Within MACE-MPA-0+D3(BJ) (machine-learned potential), AgZn2I5 (space group P1) is found to have a cell volume V of 286.5 Å³ and a number of atoms in the cell of 8.

Within r2SCAN, BaNi2P2 (space group I4/mmm) is found to have a cell volume (Z = 2) of 183.5 Å³.